Computed values

Compound; Space group; System; measured; Functional; Remark; Result
IrNaRb2O6; Fm-3m; -; -; PBEsol; doubtful: two programs disagree under PBEsol; "onset of the high-absorption region (α ≥ 10/μm) 1.228 eV; reflectance at 589 nm 58.46 %; k (589 nm) 3.156; k (193 nm) 1.320"
K2LuLaF8; P4/mmm; 1:1 superlattice; -; HSE06; -; "onset of the high-absorption region (α ≥ 10/μm) 9.681 eV; reflectance at 589 nm 4.000 %; refractive index at 589 nm 1.500; k (589 nm) 0.000; refractive index at 193 nm 1.588; k (193 nm) 0.000"
ScAl6GaN8; P3m1; +3.6% uniaxial strain along [0001], other dimensions held; -; PBEsol; -; "onset of the high-absorption region (α ≥ 10/μm) 3.637 eV; reflectance at 589 nm 17.45 %; refractive index at 589 nm 2.435; k (589 nm) 0.000; refractive index at 193 nm 2.679; k (193 nm) 1.361"
diantimony trioxide; P63mc; 12 GPa; Sb2O3 (senarmontite, Fd-3m) at ambient pressure: refractive index = 2.08 (single crystal, at 589 nm); r2SCAN; -; "onset of the high-absorption region (α ≥ 10/μm) 2.589 eV; reflectance at 589 nm 27.62 %; refractive index at 589 nm 3.180; k (589 nm) 0.319; refractive index at 193 nm 2.354; k (193 nm) 1.910"
AlGaO3; Pnma; with the lattice vectors of ScAlO3; -; r2SCAN; -; "onset of the high-absorption region (α ≥ 10/μm) 4.173 eV; reflectance at 589 nm 11.48 %; refractive index at 589 nm 2.025; k (589 nm) 0.000; refractive index at 193 nm 2.212; k (193 nm) 0.584"
InSiTe3; P-31m; +4.5% shear strain between [11-20] and [1-100]; -; HSE06+D3(BJ); -; "onset of the high-absorption region (α ≥ 10/μm) 1.834 eV; reflectance at 589 nm 37.22 %; refractive index at 589 nm 3.904; k (589 nm) 0.907; refractive index at 193 nm 1.693; k (193 nm) 2.563"
AgInTe2; Pmc21; -; AgInTe2 (chalcopyrite, I-42d): refractive index = 3.4; GW (G0W0 from HSE06); -; "onset of the high-absorption region (α ≥ 10/μm) 2.204 eV; reflectance at 589 nm 27.84 %; refractive index at 589 nm 3.175; k (589 nm) 0.411; refractive index at 193 nm 1.528; k (193 nm) 2.209"